DFT results

Formula, Space group, expt., Functional, Result
TiHfNiAu, P4mm, -, SevenNet-l3i5 (machine-learned potential), C44 40.23 GPa; Poisson's ratio (Voigt–Reuss–Hill average) 0.365; polycrystalline longitudinal sound velocity 4.016 km s⁻¹; transverse wave speed c_T in a polycrystalline solid 1.850 km s⁻¹; Debye temperature derived from elastic moduli 241.3 K
rock-salt TiC, Fm-3m, -, DFT (r2SCAN), Ti-3d N(E_F) per eV per Ti atom 0.12; C-2p N(E_F) per eV per C atom 0.12
Rh2CrSi, Cmcm, -, hybrid DFT (HSE06), calculated electronic band gap 0.0 eV
YSc3Te6, P21/m, -, r2SCAN+rVV10, distance between the nearest scandium and tellurium atoms 2.85 Å; distance between the nearest yttrium and tellurium atoms 3.13 Å
Rb2BeTiSe4, Fddd, -, r2SCAN+SOC, energy separation of the spin-split valence bands 0.00 meV; spin-splitting parameter α of the valence band 0.00 eV Å; conduction-band spin splitting 0.00 meV; spin-splitting coefficient α for conduction electrons 0.00 eV Å
cubic HgF2, -, "formation enthalpy = -422.6 kJ/mol (cubic, 298 K)", PBE0, formation energy per atom -1.5 eV/atom
RuGa3, P42/mnm, -, DFT (r2SCAN), energy separation between the two highest valence bands 0.00 eV
Pd4CdAg2, Immm, -, SevenNet-0 (machine-learned potential), incompressibility 122 GPa